First-principles data

ordered ScAl0.25In0.75O3 (space group P-1, #2)
functional: DFT (r2SCAN)
remark: doubtful: the cell and its end members may not have kept one structure
E_mix (ref. ScAlO3 and ScInO3, both Pnma): 19.70 meV/atom